cubic TaN(100) on an AlO2H(100) substrate was studied in r2SCAN+rVV10 (remark: this method failed a lab check: work of separation), where its work of interfacial separation equals 0.462 J/m2.
Within r2SCAN+rVV10, an Os(0001) coating on tugarinovite-type MoO2(−101) is found to have a work of separation (WoS) of 2.06 J/m2, a work of adhesion (limited to the metal's work of cohesion) of 2.06 J/m2, a contact angle θ of 116 ° and a separation between the metal and substrate slabs of 1.68 Å.
Within r2SCAN+rVV10, P6/mmm AlB2(10-11) on C2/m Al2O3(100) (remark: this method failed a lab check: work of separation) is found to have a work of interfacial separation of 0.701 J/m2.
Pm-3m FeRh(110) on Pm-3m ScF3(110) was studied in r2SCAN+rVV10 (remark: this method failed a lab check: work of separation), where its work of interfacial separation equals 0.78 J/m2.
AgI(110) on a MgSe2(100) substrate, coincidence cell 3 was studied in r2SCAN+rVV10, where its work of interfacial separation equals 0.369 J/m2, its shortest film–substrate distance equals 2.58 Å and its interfacial dipole energy equals 0.372 eV.
Within r2SCAN+rVV10, VP(10-10) on a TaNi3(010) substrate is found to have a work of interfacial separation of 4.61 J/m2, a shortest film–substrate distance of 2.31 Å and a contact potential difference V_CPD of 0.46 eV.
Pt(001) on V2O5(001) (shcherbinaite structure) was studied in r2SCAN+rVV10 (remark: this method failed a lab check: a work of adhesion's change between two substrates), where its work of separation (WoS) equals 0.70 J/m2, its work of adhesion (limited to the metal's work of cohesion) equals 0.70 J/m2 and its contact angle θ equals 136 °.
Within r2SCAN+rVV10, TiS3(001) on a CaAl4O7(110) substrate is found to have a work of interfacial separation of 0.43 J/m2, a shortest film–substrate distance of 2.52 Å and an interfacial dipole energy of -0.63 eV.
Within r2SCAN+rVV10, Fm-3m NbC(100) on Fm-3m TiN(100) is found to have a work of interfacial separation of 1.10 J/m2, a shortest film–substrate distance of 2.42 Å and a contact potential difference V_CPD of 0.848 eV.
ThIr5(0001) on a Sr2Ge(100) substrate was studied in r2SCAN+rVV10 (remark: this method failed a lab check: work of separation), where its work of interfacial separation equals 3.48 J/m2.
Within r2SCAN+rVV10, Pd7Se2(10-1) on a HfW2(100) substrate is found to have a work of interfacial separation of 4.86 J/m2, a shortest film–substrate distance of 2.58 Å and a contact potential difference V_CPD of 1.11 eV.
MgAg(100) on a TiSi(210) substrate was studied in r2SCAN+rVV10, where its work of interfacial separation equals 1.90 J/m2, its shortest film–substrate distance equals 2.43 Å and its contact potential difference V_CPD equals -0.22 eV.